Calculated properties

## cadmium telluride, +2.4% biaxial strain in the (001) plane
GGA-PBEsol results
hole conductivity effective mass (directional harmonic mean): 0.114 mₑ
Hill shear modulus: 14.08 GPa
Hill-averaged Young's modulus: 37.68 GPa
energy difference ΔE with respect to the unstrained lattice: 4.664 meV atom⁻¹
mean in-plane stress σ_∥ (positive = tensile): 0.909 GPa
expt.: unstrained CdTe (F-43m): hole mass 0.72 m_e, shear modulus 14.2 GPa; unstrained CdTe (cubic, F-43m): Young's modulus 36.52 GPa

## Cd2ZnTe3 (space group I-4m2)
GGA-PBEsol results
hole conductivity effective mass (directional harmonic mean): 0.151 mₑ
Hill shear modulus: 16.69 GPa
Hill-averaged Young's modulus: 44.48 GPa
C11: 70.69 GPa
C12: 24.40 GPa

## monoclinic ordered Sn₀.₂₅Ge₀.₇₅Se (space group Pm), -2.4% uniaxial strain along [010]
rev-vdW-DF2 results
hole conductivity effective mass (directional harmonic mean): 0.323 mₑ
energy difference ΔE with respect to the unstrained lattice: 2.327 meV atom⁻¹
uniaxial stress (tension positive): -1.248 GPa

## tetragonal GaB₂N₂P (space group I4̄m2), +3.6% biaxial strain in the (001) plane
DFT-LDA results
hole conductivity effective mass (directional harmonic mean): 0.360 mₑ
energy difference ΔE with respect to the unstrained lattice: 29.04 meV atom⁻¹
mean in-plane stress σ_∥ (positive = tensile): 13.27 GPa

## quicklime, +1.6% uniaxial strain along [111], other dimensions held
DFT-LDA results
hole conductivity effective mass (directional harmonic mean): 0.826 mₑ

## monoclinic HfGeSiO₆ (space group P2)
GGA-PBEsol results
remark: doubtful
hole conductivity effective mass (directional harmonic mean): 2.571 mₑ

## TiSi3C4 (space group P-4m2), -1% biaxial strain in the (001) plane
r²SCAN results
hole conductivity effective mass (directional harmonic mean): 0.629 mₑ
energy difference ΔE with respect to the unstrained lattice: 2.965 meV atom⁻¹
mean in-plane stress σ_∥ (positive = tensile): -3.976 GPa

## monoclinic Tl₂SrPbI₆ (space group C2/m)
revPBE results
remark: doubtful
hole conductivity effective mass (directional harmonic mean): 1.386 mₑ

## cubic Cd₂HF₃ (space group Pn3̄m)
GGA-PBEsol results
hole conductivity effective mass (directional harmonic mean): 0.821 mₑ

## zinc-blende ZnS (space group F-43m)
TPSS results
hole conductivity effective mass (directional harmonic mean): 0.378 mₑ
expt.: hole mass 0.59 m_e (zincblende, 300 K)

## wurtzite ZnO (space group P63mc)
DFT-LDA results
hole conductivity effective mass (directional harmonic mean): 0.439 mₑ
expt.: hole mass 0.58 m_e (wurtzite)

## AlBPSb (space group P3m1)
GGA-PBEsol results
hole conductivity effective mass (directional harmonic mean): 0.276 mₑ
Hill shear modulus: 58.71 GPa
Hill-averaged Young's modulus: 144.9 GPa
C11: 181.7 GPa
C12: 49.05 GPa